Simulation summary

At the OFR2 level, Ni3Ga (space group Pm-3m) shows a total spin moment of 0.86 μB/formula unit.